First-principles data

Q: What does r2SCAN meta-GGA give for Y2CuS4 [P2_1/m]?
A: The real permittivity ε′ at 633 nm is 6.9 and the ε″(633 nm) is 1.6.

When CsHSO4 (P21/c) is measured, the density is 3.352 g/cm³ (289 K).
Q: What does r2SCAN meta-GGA give for CsHSO4 [P2_1/c]?
A: The shear elastic modulus is 8.2 GPa, the Young's modulus (Y) is 21.5 GPa, the Poisson's ratio σ is 0.31, the mass per unit volume is 3.32 g/cm^3, the bulk modulus −V(∂P/∂V) is 17.7 GPa and the universal anisotropy index A^U is 0.76.

Q: What does r2SCAN meta-GGA give for NbVFe [Amm2]?
A: The Fermi-level density of states is 0.66 per eV per atom.

Task: estimate the r2SCAN meta-GGA result for ordered Sr0.5Ca0.5GeO3 [C2/c].
Answer: Ca quadrupolar coupling constant CQ (absolute value) 5.52 MHz, highest-frequency Ca NQR line 1.18 MHz, zz component of the Ge electric-field-gradient tensor in its principal axis system -12.4 ×10²¹ V/m², quadrupole asymmetry parameter for germanium 0.54, Ge quadrupolar coupling constant CQ (absolute value) 58.9 MHz and highest-frequency Ge NQR line 9.58 MHz

Q: What does r2SCAN meta-GGA give for Y2PdAu3 [Pmm2]?
A: The density of states at the Fermi level with spin-orbit coupling is 0.51 per eV per atom.

Task: estimate the r2SCAN+rVV10 result for MgBr2 [P-3m1].
Answer: occupation n_4p per Br atom 5.7 and centre of gravity of the occupied Br 4p states with respect to the top of the valence band -1.53 eV

Q: What does HSE06 hybrid DFT give for Na3AgF3Br [Pm-3m]?
A: The cell volume per atom is 17.6 Å^3/atom.

Q: What does r2SCAN meta-GGA give for the (131) surface of Ti3AuAl2 [Cmmm] (ending in Ti3AuAl2 over Ti3AuAl2)?
A: The local magnetic moment of the topmost Ti atoms is 1.08 μB.

Task: estimate the r2SCAN+U+rVV10 result for K2CuVCl6 [C2].
Answer: magnetic moment per atom 0.20 μB per atom

Task: estimate the HSE06 hybrid DFT result for Ra2AsBr [R-3m].
Answer: calculated lowest direct bandgap 1.84 eV, calculated band gap including spin-orbit coupling 1.64 eV and calculated direct gap Eg,dir with spin-orbit coupling included 1.73 eV

Q: What does r2SCAN shifted to the HSE06 gap with spin–orbit coupling give for K3La2BiS6 [C2/m]?
A: The n(589 nm, E ⊥ ab) is 2.37, the index of refraction along b at a wavelength of 589 nm is 2.60 and the RI at 589 nm (along a) is 2.60.

Q: What does r2SCAN with spin–orbit coupling give for n-type conduction in SrSn3Te4 [P4/mmm] (remark: The undoped crystal's own electrons and holes change the coefficient by 10 μV/K or more up to 10¹⁹ per cm³ at 600 K and up to 10¹⁹ at 900 K, and the second set's often at heavier doping and lower temperature too. Those values, of which some even have their sign reversed, hang on the gap, and on giving electrons and holes the same relaxation time. r2SCAN usually makes a gap too narrow. HSE06 gives these bands a gap of 0.29 eV)?
A: The thermopower S with 1e+18 carriers/cm³ at 900 K is 48 μV/K, the thermopower S with 1e+19 carriers/cm³ at 900 K is -113 μV/K, the thermopower S with 1e+20 carriers/cm³ at 900 K is -218 μV/K and the thermopower S with 1e+21 carriers/cm³ at 900 K is -136 μV/K.

Q: What does r2SCAN meta-GGA give for the (100) surface of Ho3Co2Ge3 [Cmcm] (ending in Ho3Co2Ge3 over Ho3Co2Ge3)?
A: The specific surface energy is 1.71 J m⁻².

Q: What does r2SCAN+rVV10 give for C16H16ClN3O4 [P-1]?
A: The effective mass of holes at an angle of 23° to [10−1] is 18 m0 and the effective mass of holes at an angle of 12° to [1−10] is 47 m0.

Q: What does r2SCAN meta-GGA give for a nearest-neighbor V(O)–Ga(Zn) pair in ZnO?
A: The complex binding energy (Ga(Zn)^{+} + V(O)^{2+} -> (Ga(Zn)-V(O))^{3+}, energy released on pairing) is -1.15 eV and the complex binding energy (Ga(Zn)^{+} + V(O)^{0} -> (Ga(Zn)-V(O))^{+}, energy released on pairing) is -0.45 eV.

Experimentally, Mg2C3 (β, monoclinic, C2/m) has a bulk modulus of 103 GPa.
Q: What does r2SCAN meta-GGA give for α-Mg2C3?
A: The ∂Eg/∂p is -8.1 meV/GPa, the calculated bandgap volume deformation potential αV is 0.76 eV, the calculated direct band gap deformation potential ∂Eg,dir/∂ln V is -0.07 eV and the bulk modulus −V(∂P/∂V) is 94.4 GPa.

Q: What does r2SCAN+rVV10 with HSE06 band edges give for IrO2 (110) on a La2SiO5 (010) substrate (remark: this method failed a lab check: a barrier's change between two metals on one substrate)?
A: The Schottky barrier height for electrons is 3.91 eV and the Schottky barrier height for holes is 2.33 eV.

Task: estimate the r2SCAN+rVV10 result for the (100) surface of KAgSe [P4/nmm] (terminated by half a plane of KAgSe over KAgSe).
Answer: outward shift δz of outer K atoms with respect to mid-slab 0.14 Å, outward shift δz of outer Ag atoms with respect to mid-slab -0.77 Å and outward shift δz of outer Se atoms with respect to mid-slab -0.06 Å

Q: What does r2SCAN meta-GGA give for La3CuIn3Ge2 [P-62m]?
A: The Ge 4p projected DOS at the Fermi level (states/eV per Ge atom) is 0.40.

Q: What does r2SCAN+U, by a search for non-collinear orders give for Fe3InO6 [Ia-3]?
A: The net magnetisation with non-collinear spins allowed is 0.00 μB per formula unit.

Q: What does r2SCAN+rVV10 give for TlAg2CdCl8 [P2/m]?
A: The centre of gravity of the occupied Cd 4d states with respect to the top of the valence band is -7.42 eV, the occupation n_3p per Cl atom is 5.5 and the centre of gravity of the occupied Cl 3p states with respect to the top of the valence band is -2.47 eV.

Task: estimate the r2SCAN+rVV10 result for C30H30Cl10N6Pu [P-1].
Answer: energy above the ground-state hull 206 meV per atom, atomisation energy per atom 4.80 eV/atom and mass per unit volume 1.97 g/cm^3

Task: estimate the r2SCAN meta-GGA result for ZrPdZn [Cmcm].
Answer: Bader volume averaged over Zr sites 14.4 Å³, Bader volume averaged over Pd sites 21.9 Å³ and Bader volume averaged over Zn sites 15.4 Å³

Q: What does r2SCAN meta-GGA give for ordered ZnSe0.5S0.5 [P3m1] (remark: signs depend on the cell's orientation)?
A: The piezoelectric constant e15 is 0.07 C m⁻², the piezoelectric constant e22 is -0.07 C m⁻², the piezoelectric constant e31 is 0.09 C m⁻² and the piezoelectric constant e33 is -0.11 C m⁻².

Q: What does r2SCAN meta-GGA give for Ni3InSn5 [P6/mmm]?
A: The zz component of the Ni electric-field-gradient tensor in its principal axis system is -3.53 ×10²¹ V/m², the quadrupole asymmetry parameter for nickel is 0.09, the Ni quadrupolar coupling constant CQ (absolute value) is 13.8 MHz, the highest-frequency Ni NQR line is 6.93 MHz, the zz component of the In electric-field-gradient tensor in its principal axis system is -1.09 ×10²¹ V/m² and the quadrupole asymmetry parameter for indium is 0.00.

Q: What does r2SCAN meta-GGA give for Fe2Pd3Pt [Cmcm] (remark: elastically unstable)?
A: The elastic stiffness C11 is 229 GPa, the elastic stiffness C12 is 182 GPa, the elastic stiffness C13 is 126 GPa, the elastic stiffness C22 is 305 GPa, the elastic stiffness C23 is 128 GPa and the elastic stiffness C33 is 302 GPa.

Task: estimate the r2SCAN with HSE06 band edges result for interstitial N in MgSnN2 [I-42d] (in equilibrium with the phases into which the crystal would decompose).
Answer: charge-state +3 formation energy (EF at the VB maximum) 1.75 eV, charge-state +2 formation energy (EF at the VB maximum) 1.41 eV, charge-state +1 formation energy (EF at the VB maximum) 1.99 eV, charge-state 0 formation energy (EF at the VB maximum) 3.82 eV and charge-state -1 formation energy (EF at the VB maximum) 6.48 eV

Q: What does r2SCAN+U give for CaMnO3 [Pnma] (at 300 K)?
A: The a-axis κph within one 100 nm crystallite is 6.3 W m⁻¹ K⁻¹, the lattice thermal conductivity κL of an individual 100 nm crystallite along the b axis is 6.3 W m⁻¹ K⁻¹ and the c-axis κph within one 100 nm crystallite is 5.9 W m⁻¹ K⁻¹.

Task: estimate the r2SCAN meta-GGA result for ordered Sc2RhIn0.5Ga0.5 [R-3m].
Answer: B0 111 GPa

Task: estimate the r2SCAN meta-GGA result for Sr2CrPd3As4 [P-4m2].
Answer: magnetic moment per atom 0.00 μB per atom

Q: What does r2SCAN meta-GGA give for Zr6CuSn2 [P-62m]?
A: The mean imaginary dielectric constant ε₂ due to interband transitions at wavelengths of 800 to 2500 nm is 30.

Task: estimate the r2SCAN meta-GGA result for CaZn2 [P63/mmc].
Answer: shear elastic modulus 34 GPa and Young's modulus (Y) 84 GPa